First-principles data

compound, symmetry, theory, result
Li₂NiO₃, "C2/m, No. 12", r2SCAN+U, conventional cell volume 188.9 Å³; number of formula units Z 4
Al₃MoC₄, "R3̄m, No. 166", DFT (PBEsol), "unit cell volume (hexagonal axes, Z = 3) 232.5 Å³"
Pb₂Zn₃S₂Se₃, "Imm2, No. 44", DFT (r2SCAN), volume of the unit cell 533.9 Å³; number of formula units Z 2
ScMgB₄, "Pmmm, No. 47", DFT (r2SCAN), volume of the unit cell 58.68 Å³; number of formula units Z 1
Ba₂CaRuSb₃, "P2₁/m, No. 11", DFT (r2SCAN), unit cell volume (42 atoms) 1440 Å³
cubic scandium(III) nitride, -, PET-OMat-S (machine-learned potential), volume of the conventional unit cell 92.23 Å³; number of atoms in the cell 8
MnBiAs₂, "Fd3̄m, No. 227", DFT (r2SCAN), unit-cell volume (64 atoms) 1421 Å³
Cd₃SnSe₄, "Pm3̄m, No. 221", DFT (PBEsol), volume of the conventional unit cell (Z = 1) 185.5 Å³